DFT results

DFT (PBEsol) predicts that BeS₅SeZn₅ (P3m1, #156) has a formation energy of -0.8 eV per atom.
r2SCAN meta-GGA predicts that dysprosium niobate (DyNbO₄) (C2/c, #15) has a Fröhlich α (holes) of 3.80, a hole polaron stabilization energy of 269 meV and a mean LO phonon frequency ωLO of 67 meV.